Computed values

Be2Hg2STe3 (Pmm2) by PET-OMAD-S+D3(BJ) (machine-learned potential) → unit cell volume 196.9 Å³, number of formula units Z 1
double perovskite TiCa2SiO6 by DFT-LDA → unit-cell volume 395.5 Å³, number of formula units Z 4
Ga2SbBi (I-42d, tetragonal) by GGA-PBE → cell volume 505.5 Å³, number of atoms in the cell 16
Al2InLuO6 (P4/mmm, tetragonal) by SevenNet-l3i5 (machine-learned potential) → conventional cell volume 100.5 Å³, number of formula units Z 1